Compound	Symmetry	Method	Result
La3Co4Si4	I-43m, no. 217	DFT (r2SCAN)	unit cell volume 390.7 Å³; number of atoms in the cell 22
NiAuIn	P63/mmc	DFT-PBEsol	unit cell volume 98.15 Å³; number of atoms in the cell 6
Ba2ScRuO6	Fm-3m, no. 225	DFT-PBEsol	unit-cell volume (40 atoms) 533.4 Å³
beta-RuP4	P-1	DFT (r2SCAN)	unit cell volume 234.9 Å³; number of formula units Z 3; volume per atom 15.66 Å³
ScPt	Pnma, no. 62	DFT (r2SCAN)	unit cell volume 148.1 Å³; number of atoms in the cell 8
PtSn4	Ccce, no. 68	DFT (r2SCAN)	cell volume 479.0 Å³; number of formula units Z 4
K2TaO3(OH)	Cm	DFT (r2SCAN)	unit cell volume 213.4 Å³; number of formula units Z 2
fluorite-type SrCl2	Fm-3m, no. 225	DFT-PBE	unit cell volume 348.9 Å³; number of formula units Z 4
RaN2	C2/c	r²SCAN+SOC	unit cell volume 241.6 Å³; number of formula units Z 4; volume per atom 20.13 Å³
Ga26PbGeAs26	R3m, no. 160	r²SCANh	unit-cell volume (hexagonal axes) 3710 Å³; number of formula units Z 3; volume per atom 22.90 Å³
SrGaP	Pnma, no. 62	DFT (r2SCAN)	cell volume (Z = 4) 291.2 Å³
TiReSe4	P-6m2, no. 187	PBE+D3(BJ)	cell volume V (Z = 1) 121.6 Å³; volume per atom 20.27 Å³